Calculated properties

We ran DFT-r2SCAN on Cu2IrRh (space group P3m1) and found that its resistivity times mean free path, ρλ (mean over directions) is 7.423 10⁻¹⁶ Ω m², its resistivity times mean free path, ρλ (in the basal plane) is 6.861 10⁻¹⁶ Ω m², its resistivity times mean free path, ρλ (along c) is 8.878 10⁻¹⁶ Ω m², its Poisson's ratio (Hill average) is 0.310, its longitudinal speed of sound in a polycrystal is 5.190 km/s and its transverse speed of sound in a polycrystal is 2.721 km/s.
We ran DFT-PBE on BaMnO4Si (space group P63) and found that its volume is 15.8 Å³/atom.
When SSe2TeZn4 (space group Amm2) is calculated with Stillinger-Weber (force field) (remark: without LO-TO splitting), the highest zone-center phonon frequency is 414 cm-1.
When CaNi3 (space group R-3m) is calculated with DFT-PBE, the volume is 14.6 Å³/atom.
We ran vdW-DF-cx on Tl2SbF5 (space group Fmm2) and found that its volume is 20.1 Å³/atom.
When NbAu7 (space group Im-3m) is calculated with DFT-PBEsol, the calculated band gap is 0.00 eV.
When scheelite strontium tungstate is calculated with PET-OMAD-S (machine-learned potential), the volume is 14.4 Å³/atom.
We ran DFT-r2SCAN on Cr6GaGe (space group Pm-3) and found that its net magnetic moment is 0.00 μB/atom.